First-principles data

1. Pa2AcLaO8 in I-4m2, tetragonal: r2SCAN unit cell volume 345.6 Å³, number of formula units Z 2
2. InZnRu6V4 in I4/mmm, tetragonal: PET-MAD-S 1.6 (machine-learned potential) volume of the conventional unit cell 337.9 Å³, number of atoms in the cell 24
3. P2O2Te in P1, triclinic: r2SCAN+rVV10 unit-cell volume (Z = 15) 1456 Å³
4. Sn2Zn3Se5 in I4/mmm, tetragonal: PBEsol volume of the unit cell (20 atoms) 433.4 Å³
5. Ni9Co2Mn in P4/mmm, tetragonal: PBEsol volume of the unit cell (Z = 1) 126.8 Å³
6. rock-salt BaTe in Fm-3m, cubic: r2SCAN volume of the unit cell 352.2 Å³, number of formula units Z 4
7. Ni4WMo3V8 in I4/mmm, tetragonal: r2SCAN unit-cell volume 420.4 Å³, number of formula units Z 2
8. Al5AgTi in Cm, monoclinic: HSEsol unit cell volume (Z = 2) 227.6 Å³, volume per atom 16.26 Å³
9. InPtNb in F-43m, cubic: r2SCAN-L volume of the conventional unit cell (Z = 4) 246.0 Å³
10. Bi2O3 in R3m, rhombohedral: rev-vdW-DF2 cell volume V (hexagonal axes, 15 atoms) 287.7 Å³, volume per atom 19.18 Å³
11. SrCaCdTeO6 in Cm: HSEsol+SOC cell volume V 260.1 Å³, number of atoms in the cell 20
12. Cd2MgSe2Te in Imm2, orthorhombic: HSE06 cell volume (12 atoms) 362.9 Å³
13. AgCuRu in I4mm, tetragonal: PBEsol unit cell volume (Z = 2) 82.77 Å³
14. ZrAg3Y3Se8 in R-3m, rhombohedral: r2SCAN+rVV10 cell volume V (hexagonal axes, Z = 3) 1120 Å³, volume per atom 24.88 Å³
15. Bi12NaO20 in I23, cubic: r2SCAN conventional cell volume (66 atoms) 1045 Å³
16. PbSnTe2 in R3m: LDA conventional cell volume (hexagonal axes) 389.1 Å³, number of atoms in the cell 12
17. Sr4RhTaO8 in C2/m: PBEsol cell volume V (Z = 2) 390.4 Å³
18. MgBa2S2Cl2 in I4/mmm, tetragonal: HSE06 unit cell volume 389.3 Å³, number of atoms in the cell 14, volume per atom 27.81 Å³
19. SnCa3 in P6_3/mmc, hexagonal: SevenNet-l3i5 (machine-learned potential) cell volume (Z = 2) 253.9 Å³
20. U2GdSbO4 in P4/mmm, tetragonal: r2SCAN unit-cell volume (8 atoms) 136.8 Å³, volume per atom 17.10 Å³
21. ReYO4 in Cmcm, orthorhombic: r2SCAN volume of the unit cell 313.7 Å³, number of formula units Z 4
22. SnRh in P6_3/mmc, hexagonal: r2SCAN cell volume 76.00 Å³, number of formula units Z 2, volume per atom 19.00 Å³
23. Hf4GaGeB2 in P-6m2: r2SCAN unit cell volume 138.0 Å³, number of formula units Z 1, volume per atom 17.26 Å³
24. CrNa2As2 in I-42d, tetragonal: r2SCAN conventional cell volume 462.2 Å³, number of atoms in the cell 20
25. UIBrF in R3m, rhombohedral: r2SCAN+rVV10 cell volume V (hexagonal axes, Z = 3) 340.8 Å³
26. ArCaSiF6 in F-43m: PBE volume of the conventional unit cell 544.7 Å³, number of atoms in the cell 36
27. ZrTiBa2O6 in Fm-3m, cubic: PBE unit cell volume 560.7 Å³, number of atoms in the cell 40
28. AgNiCo3Nb in Cc, monoclinic: r2SCAN (remark: doubtful) conventional cell volume 306.3 Å³, number of atoms in the cell 24
29. ZnBe3TeS3 in R3m, rhombohedral: PET-MAD-S 1.6 (machine-learned potential) unit-cell volume (hexagonal axes) 420.5 Å³, number of atoms in the cell 24, volume per atom 17.52 Å³
30. CdCuAgGeSeS3 in P1, triclinic: PBEsol cell volume 172.0 Å³, number of formula units Z 1, volume per atom 21.51 Å³
31. trigonal Te in P3_121, trigonal: revPBE+D3(BJ) unit cell volume (3 atoms) 95.93 Å³, volume per atom 31.98 Å³
32. TiCaO3 in Amm2, orthorhombic: SCAN unit cell volume (Z = 2) 115.2 Å³